Computed values

SOGGA run on Al2GaAsP2 [I-4m2] finished: maximum zone-centre phonon frequency ω_max of the modelled cell = 440.0 cm⁻¹
DFT-r2SCAN run on Cu₂HgO₄ [I4₁/amd] finished: elastic modulus c11 = 176 GPa, elastic modulus c12 = 36.8 GPa, elastic modulus c13 = 40.4 GPa, elastic modulus c33 = 67.5 GPa, elastic modulus c44 = 16.6 GPa, elastic modulus c66 = 1.3 GPa
r2SCAN+rVV10 run on BiPd₂Sr [R-3m] finished: cell volume per atom = 24.4 Å³ per atom
DFT-r2SCAN run on CoGaTc [I4mm] finished: site magnetic moment (max.) = 1.15 μB, μ_0M_s = 0.397 T, absolute value of the spin polarization at E_F = 63 %, E(lowest non-FM order) − E(FM) = 23 meV per magnetic atom
HSE06+SOC run on Ba₂Bi₂O₂S₃ [C2/m] finished: intrinsic Seebeck coefficient along the direction of highest electrical conductivity at 900 K = -563 μV K⁻¹, Seebeck coeff. (intrinsic, 2nd most conductive direction, 900 K) = 1132 μV K⁻¹, undoped Seebeck coefficient along the third-best conducting direction at 900 K = 1042 μV K⁻¹
DFT-r2SCAN run on AgAuCd₂ [Fm-3m] finished: electronic density of states N(E_F) with SO coupling = 0.25 per eV per atom
r2SCAN+rVV10 run on Ag₃AsS₄(010) deposited on La₂SiO₅(10-1) finished: work of separation = 0.44 J m⁻², shortest nearest-neighbor distance across the interface = 2.26 Å, interfacial dipole = 0.63 eV
r2SCAN+rVV10 with HSE06 band edges run on CdCu₂Se₂SiTe₂ [Fmm2], point defect V(Se) finished: number of singly occupied orbitals in the 0 charge state = 0.00, number of singly occupied orbitals in the -1 charge state = 1, number of singly occupied orbitals in the -2 charge state = 0.00
r2SCAN with HSE06 band edges run on wolframite-type magnesium tungstate [P2/c], point defect N(O), site 4g at 0.28 0.39 0.06 (remark: further charges may be stable) finished: (3+/+) CTL above the VBM = 1.47 eV, (3+/+) CTL below the CBM = 3.38 eV, (+/0) CTL above the VBM = 1.58 eV, (+/0) CTL below the CBM = 3.26 eV, (0/-) CTL above the VBM = 2.22 eV, (0/-) CTL below the CBM = 2.62 eV
r2SCAN with HSE06 band edges run on sulvanite-type copper niobium sulfide, point defect V(Cu), in the growth that favours it most finished: formation energy for E_F in the middle of the band gap = 0.05 eV
DFT-r2SCAN run on HfIn₂Zr₅ [Pbam] finished: avg. Bader charge (Hf) = 0.29 e, avg. Bader charge (Zr) = 0.52 e, avg. Bader charge (In) = -1.45 e
DFT-r2SCAN run on Zr2RhPd [Amm2] finished: electronic density of states at the Fermi level N(E_F) = 0.77 per eV per atom